Simulation summary

When Ti2NbRhAl4 (space group Pmmm) is calculated with TM, the electronic density of states near the Fermi level (within about 0.2 eV) is 0.687 states/eV per atom.